First-principles data

| Compound | Space group | Functional | Result |
|---|---|---|---|
| Al2BP3 | P3m1 | DFT (PBEsol) | conventional cell volume (6 atoms) 105.0 Å³ |
| Mn3ZnCo2Ga2N2 | Fmmm | PET-OMat-S (machine-learned potential) | cell volume V (Z = 4) 452.8 Å³ |
| Ba2HgAuAs2 | P-6m2 | HSE06 hybrid DFT | unit-cell volume 174.1 Å³; number of formula units Z 1; volume per atom 29.02 Å³ |
| ZrO2 | Pbcn | MACE-MPA-0 (machine-learned potential) | volume of the unit cell 156.0 Å³; number of atoms in the cell 12 |